Calculated properties

Formula; Space group; Method; Elastic modulus c44 [GPa]; Elastic modulus c55 [GPa]; Elastic modulus c66 [GPa]
CoKCs2F6; Immm; r2SCAN+U; 16.2; 15.7; 11.6